- HfPdAgSn in F-43m, on the lattice of HfPdAgAl: PET-OMat-S (machine-learned potential) lowest optical phonon at the zone centre (negative if imaginary) 122.2 cm⁻¹